First-principles data

crystal; space group; case; method; result; observed
CaNiIn₂ intermetallic; No. 63; -; DFT (PBEsol); magnetic moment per atom 0.00 μ_B/atom; -
rubidium sodium aluminum fluoride Rb₂NaAl₃F₁₂; No. 166; -; r2SCAN meta-GGA; "m_e* in the ab plane 0.54 mₑ; electron effective mass m_e* along the c direction 0.56 mₑ"; -
CdAg₂SiTe₂Se₂; No. 5; substitutional aluminum impurity at the silicon site, in the growth that favours it most; r2SCAN+rVV10 with HSE06 band edges; E_form (E_F at midgap) 0.28 eV; -
SmNiGe3; Cmmm; -; r2SCAN meta-GGA; "plasma frequency ω_p 4.0 eV; Fermi velocity v_F (rms) 0.68 ×10⁶ m/s; Fermi-level density of states g(E_F) summed over spin 0.24 per eV per atom; electron–phonon coupling constant λ 0.43; transport electron-phonon coupling constant 0.44; phonon energy at which the cumulative transport electron-phonon coupling reaches half its total 13 meV"; -
V₂NiTe₂O₁₀(0 0 1) surface; No. 2; O termination above O and V, from the bulk band edges; r2SCAN+U; valence band maximum below the vacuum level 6.53 eV; -
HgLi₂GeO₄; No. 121; -; r2SCAN meta-GGA; formation energy per atom -1.68 eV/atom; -
ZrSeS; No. 186; -; r2SCAN with spin–orbit coupling; r²SCAN bandgap including SOC 0.89 eV; ZrSeS (P-3m1): band gap = 1.46 eV (single crystal, n-type, approximate)
Pb2Ge3Te5; R3m; -; r2SCAN+rVV10; "ρ 7.07 g/cc; E_compound − E_competing phases 46 meV/atom; cohesive energy per atom 3.26 eV/atom"; -
LaMgCu intermetallic; No. 189; -; r2SCAN meta-GGA; "V_zz at the La nucleus 0.88 ×10²¹ V/m²; η_Q(La) 0.55; magnitude of the La quadrupole coupling constant 4.40 MHz; frequency of the uppermost La NQR line 0.914 MHz; V_zz at the Mg nucleus -0.28 ×10²¹ V/m²; η_Q(Mg) 0.58"; -
calcium titanium oxide Ca₂TiO₄; No. 70; -; r2SCAN meta-GGA; "O a-axis RMS displacement at 298 K 0.099 Å; r.m.s. amplitude of vibration of oxygen parallel to the b axis at 298 K 0.095 Å; root-mean-square displacement of oxygen along the c axis at 298 K 0.096 Å"; -
titanium rhodium silicide Ti₂RhSi₂; No. 12; -; r2SCAN meta-GGA; "mean Ti Bader volume 10.8 Å^3; mean Rh Bader volume 19.1 Å^3; mean Si Bader volume 16.6 Å^3"; -
SrGaAl₃ intermetallic; No. 107; -; r2SCAN meta-GGA; atomic volume 21.5 Å3/atom; -